Simulation summary

Task: estimate the r2SCAN+rVV10 result for Ba2GaBi4 [I4/mmm, No. 139].
Answer: bare conduction-electron plasma energy E_p 5.69 eV, minimum principal-axis bare plasma energy ħω_p,min 2.10 eV, lowest bulk plasmon energy 10.38 eV, plasmonic figure of merit −ε′/ε″ at 633 nm 0.98 and fraction of incident sunlight absorbed by an opaque specimen 30 %

Q: What does r2SCAN give for Zr2Rh5Pt [Pbam, No. 55]?
A: The bare conduction-electron plasma energy E_p is 5.38 eV, the minimum principal-axis bare plasma energy ħω_p,min is 5.23 eV, the lowest bulk plasmon energy is 9.93 eV, the plasmonic figure of merit −ε′/ε″ at 633 nm is 0.14, the fraction of incident sunlight absorbed by an opaque specimen is 39 % and the visible light transmittance of a 10 nm film is 23 %.

Q: What does r2SCAN give for ZrNi2Pd [P4/mmm]?
A: The bare conduction-electron plasma energy E_p is 2.43 eV, the minimum principal-axis bare plasma energy ħω_p,min is 2.12 eV, the lowest bulk plasmon energy is 9.78 eV, the fraction of incident sunlight absorbed by an opaque specimen is 40 %, the visible light transmittance of a 10 nm film is 9 % and the hyperbolic spectral bandwidth Δ(ħω) is 0.00 eV.

Task: estimate the r2SCAN result for Y5PSe4 [I4/mmm, No. 139].
Answer: bare conduction-electron plasma energy E_p 4.64 eV, minimum principal-axis bare plasma energy ħω_p,min 3.19 eV, lowest bulk plasmon energy 2.26 eV, extent of the optically clear region above the plasmon energy 0.00 eV, plasmonic figure of merit −ε′/ε″ at 633 nm 0.71 and fraction of incident sunlight absorbed by an opaque specimen 44 %

Q: What does r2SCAN+rVV10 give for La6Sb3AsS2 [C2/m, No. 12]?
A: The bare conduction-electron plasma energy E_p is 3.36 eV, the lowest bulk plasmon energy is 1.01 eV, the extent of the optically clear region above the plasmon energy is 0.00 eV, the fraction of incident sunlight absorbed by an opaque specimen is 66 %, the visible light transmittance of a 10 nm film is 48 % and the hyperbolic spectral bandwidth Δ(ħω) is 0.00 eV.

Q: What does r2SCAN give for MnNi5Al4 [P4/mmm]?
A: The bare conduction-electron plasma energy E_p is 5.96 eV, the minimum principal-axis bare plasma energy ħω_p,min is 5.56 eV, the lowest bulk plasmon energy is 17.32 eV, the plasmonic figure of merit −ε′/ε″ at 633 nm is 0.17, the fraction of incident sunlight absorbed by an opaque specimen is 39 % and the visible light transmittance of a 10 nm film is 41 %.

Q: What does r2SCAN give for HfAu8 [I4/mmm, No. 139]?
A: The bare conduction-electron plasma energy E_p is 4.78 eV, the minimum principal-axis bare plasma energy ħω_p,min is 4.64 eV, the plasmonic figure of merit −ε′/ε″ at 633 nm is 0.67, the fraction of incident sunlight absorbed by an opaque specimen is 36 %, the visible light transmittance of a 10 nm film is 40 % and the hyperbolic spectral bandwidth Δ(ħω) is 0.00 eV.

Q: What does r2SCAN give for BaAu6Zn12 [R-3m, No. 166]?
A: The bare conduction-electron plasma energy E_p is 4.67 eV, the minimum principal-axis bare plasma energy ħω_p,min is 4.57 eV, the lowest bulk plasmon energy is 10.29 eV, the plasmonic figure of merit −ε′/ε″ at 633 nm is 0.54, the fraction of incident sunlight absorbed by an opaque specimen is 29 % and the visible light transmittance of a 10 nm film is 19 %.